Computed values

With r2SCAN+rVV10, we obtain for monoclinic Br<sub>2</sub>Cl<sub>2</sub>In<sub>2</sub>Sn (space group C2/m, no. 12) a Br-site V<sub>zz</sub> of 13.9 ×10²¹ V/m², an EFG asymmetry parameter η at the Br site of 0.03, a magnitude of the Br quadrupole coupling constant of 103 MHz, a Br NQR frequency ν<sub>NQR</sub> (highest line) of 51.7 MHz, a Cl-site V<sub>zz</sub> of -4.93 ×10²¹ V/m² and an EFG asymmetry parameter η at the Cl site of 0.92.
Calculations on cubic Br<sub>15</sub>NiZr<sub>6</sub> (space group Im-3m, no. 229) with r2SCAN+rVV10 yield a Ni-site V<sub>zz</sub> of 0.00 ×10²¹ V/m², a Zr-site V<sub>zz</sub> of -4.40 ×10²¹ V/m², an EFG asymmetry parameter η at the Zr site of 0.00, a magnitude of the Zr quadrupole coupling constant of 18.7 MHz and a Zr NQR frequency ν<sub>NQR</sub> (highest line) of 5.62 MHz.
With r2SCAN, we obtain for melilite-type Be<sub>2</sub>Nd<sub>2</sub>O<sub>7</sub>Si a Be-site V<sub>zz</sub> of -0.47 ×10²¹ V/m², an EFG asymmetry parameter η at the Be site of 0.56, a magnitude of the Be quadrupole coupling constant of 0.604 MHz, a Be NQR frequency ν<sub>NQR</sub> (highest line) of 0.318 MHz, a Si-site V<sub>zz</sub> of 1.00 ×10²¹ V/m² and an EFG asymmetry parameter η at the Si site of 0.00.
With r2SCAN, we obtain for Nb2Pd8Ge (space group Immm) a Nb-site V<sub>zz</sub> of -6.44 ×10²¹ V/m², an EFG asymmetry parameter η at the Nb site of 0.06, a magnitude of the Nb quadrupole coupling constant of 49.8 MHz, a Nb NQR frequency ν<sub>NQR</sub> (highest line) of 8.30 MHz, a Ge-site V<sub>zz</sub> of 9.52 ×10²¹ V/m² and an EFG asymmetry parameter η at the Ge site of 0.70.
With r2SCAN, we obtain for ZrCuSiAs-type AsLaMnO a La-site V<sub>zz</sub> of 8.33 ×10²¹ V/m², an EFG asymmetry parameter η at the La site of 0.00, a magnitude of the La quadrupole coupling constant of 41.5 MHz, a La NQR frequency ν<sub>NQR</sub> (highest line) of 8.90 MHz, a Mn-site V<sub>zz</sub> of 2.05 ×10²¹ V/m² and an EFG asymmetry parameter η at the Mn site of 0.00.
With r2SCAN+U, we obtain for orthorhombic CaFeGaO<sub>4</sub> (space group Cmcm, no. 63) a Ga-site V<sub>zz</sub> of 5.78 ×10²¹ V/m², an EFG asymmetry parameter η at the Ga site of 0.71, a magnitude of the Ga quadrupole coupling constant of 23.9 MHz and a Ga NQR frequency ν<sub>NQR</sub> (highest line) of 12.9 MHz.
Calculations on orthorhombic CuPtRhTi (space group Pmmm, no. 47) with r2SCAN yield a Cu-site V<sub>zz</sub> of -2.41 ×10²¹ V/m², an EFG asymmetry parameter η at the Cu site of 0.37, a magnitude of the Cu quadrupole coupling constant of 12.8 MHz and a Cu NQR frequency ν<sub>NQR</sub> (highest line) of 6.56 MHz.
Calculations on Cd2ZnSe3 (space group Imm2) with r2SCAN+rVV10 yield a Cd-site V<sub>zz</sub> of -1.35 ×10²¹ V/m², an EFG asymmetry parameter η at the Cd site of 0.14, a Zn-site V<sub>zz</sub> of -0.89 ×10²¹ V/m², an EFG asymmetry parameter η at the Zn site of 0.99, a magnitude of the Zn quadrupole coupling constant of 2.61 MHz and a Zn NQR frequency ν<sub>NQR</sub> (highest line) of 0.693 MHz.
With r2SCAN+rVV10, we obtain for Ag5PTe4Br2 (space group Amm2) a P-site V<sub>zz</sub> of -1.10 ×10²¹ V/m², an EFG asymmetry parameter η at the P site of 0.24, a Br-site V<sub>zz</sub> of -11.7 ×10²¹ V/m², an EFG asymmetry parameter η at the Br site of 0.08, a magnitude of the Br quadrupole coupling constant of 87.6 MHz and a Br NQR frequency ν<sub>NQR</sub> (highest line) of 43.8 MHz.
With r2SCAN, we obtain for trigonal CsF<sub>6</sub>TlZr (space group P312, no. 149) a Cs-site V<sub>zz</sub> of 2.47 ×10²¹ V/m², an EFG asymmetry parameter η at the Cs site of 0.00, a magnitude of the Cs quadrupole coupling constant of 0.205 MHz, a Cs NQR frequency ν<sub>NQR</sub> (highest line) of 0.044 MHz, a Tl-site V<sub>zz</sub> of 8.87 ×10²¹ V/m² and an EFG asymmetry parameter η at the Tl site of 0.00.
With r2SCAN+rVV10, we obtain for orthorhombic GaRhSe<sub>3</sub> (space group Pnma, no. 62) a Ga-site V<sub>zz</sub> of -0.86 ×10²¹ V/m², an EFG asymmetry parameter η at the Ga site of 0.82, a magnitude of the Ga quadrupole coupling constant of 3.54 MHz, a Ga NQR frequency ν<sub>NQR</sub> (highest line) of 1.95 MHz, a Rh-site V<sub>zz</sub> of 3.24 ×10²¹ V/m² and an EFG asymmetry parameter η at the Rh site of 0.05.
With r2SCAN, we obtain for TiRhPdAu (space group Pmmm) a Pd-site V<sub>zz</sub> of -6.38 ×10²¹ V/m², an EFG asymmetry parameter η at the Pd site of 0.63, a magnitude of the Pd quadrupole coupling constant of 102 MHz and a Pd NQR frequency ν<sub>NQR</sub> (highest line) of 28.7 MHz.
With r2SCAN, we obtain for La4AgGa2 (space group R-3m) an Ag-site V<sub>zz</sub> of 1.27 ×10²¹ V/m², an EFG asymmetry parameter η at the Ag site of 0.00, a Ga-site V<sub>zz</sub> of 0.51 ×10²¹ V/m², an EFG asymmetry parameter η at the Ga site of 0.00, a magnitude of the Ga quadrupole coupling constant of 2.12 MHz and a Ga NQR frequency ν<sub>NQR</sub> (highest line) of 1.06 MHz.
With r2SCAN, we obtain for rhombohedral HfO<sub>12</sub>Tl<sub>2</sub>W<sub>3</sub> (space group R-3m, no. 166) a W-site V<sub>zz</sub> of -21.7 ×10²¹ V/m² and an EFG asymmetry parameter η at the W site of 0.61.
Calculations on tetragonal CrIr<sub>2</sub>Mo (space group P4/mmm, no. 123) with r2SCAN yield a Cr-site V<sub>zz</sub> of -1.01 ×10²¹ V/m², an EFG asymmetry parameter η at the Cr site of 0.00, a magnitude of the Cr quadrupole coupling constant of 3.66 MHz and a Cr NQR frequency ν<sub>NQR</sub> (highest line) of 1.83 MHz.
Calculations on trigonal CsF<sub>6</sub>HfIn (space group P312, no. 149) with r2SCAN yield a F-site V<sub>zz</sub> of 2.53 ×10²¹ V/m² and an EFG asymmetry parameter η at the F site of 0.51.